platinum copper germanide Pt₅Cu₄Ge (space group P4/m, No. 83); r2SCAN; cell volume V (10 atoms) 136.8 Å³
lithium barium scandium boride Li₄Ba₄ScB₃₀ (space group P4/m, No. 83); r2SCAN; cell volume V (Z = 1) 397.8 Å³; volume per atom 10.20 Å³
GaAl₃N₂As₂ (space group Fmm2, No. 42); PET-OMAD-S (machine-learned potential); cell volume V 508.3 Å³; number of formula units Z 4
(H3O)2ThBr6 (space group P321); r2SCAN+rVV10; cell volume V 333.8 Å³; number of formula units Z 1; volume per atom 22.25 Å³
calcium zinc arsenide CaZn₂As₂ (space group P3̄m1, No. 164); r2SCAN+rVV10; cell volume V (Z = 1) 102.7 Å³
SrZrB₂O₆ (space group R3̄, No. 148); r2SCAN; cell volume V (hexagonal axes, 30 atoms) 367.5 Å³
gallium indium nitride GaInN₂ (space group P3̄m1, No. 164); r2SCAN+D3(BJ); cell volume V 104.0 Å³; number of formula units Z 2
AlBi₂Ca₂BO₈ (space group Cm, No. 8); r2SCAN; cell volume V (28 atoms) 393.7 Å³; volume per atom 14.06 Å³
CsTe₂Se₆ (space group R3̄m, No. 166); MACE-MPA-0 (machine-learned potential); cell volume V (hexagonal axes) 1946 Å³; number of formula units Z 6; volume per atom 36.04 Å³
Cd₃MgTe₃S (space group Cm, No. 8); HSEsol; cell volume V 495.8 Å³; number of formula units Z 2
Sc₂AsSb (space group P6₃/mmc, No. 194); MACE-MPA-0 (machine-learned potential); cell volume V 183.9 Å³; number of formula units Z 2
copper zinc arsenide CuZnAs (space group Cmcm, No. 63); rVV10; cell volume V (Z = 4) 205.7 Å³
AlLiRbCsH₆ (space group P3m1, No. 156); PET-OMat-S (machine-learned potential); cell volume V 158.3 Å³; number of atoms in the cell 10
NiPt₆Be intermetallic (space group Fm3̄m, No. 225); r2SCAN; cell volume V (Z = 4) 450.6 Å³
cesium strontium protactinium selenide Cs₃Sr₂PaSe₆ (space group C2/m, No. 12); r2SCAN+rVV10; cell volume V (Z = 2) 839.0 Å³
HfVSn intermetallic (space group I4/mmm, No. 139); PET-MAD-S 1.6 (machine-learned potential); cell volume V 232.0 Å³; number of formula units Z 4; volume per atom 19.33 Å³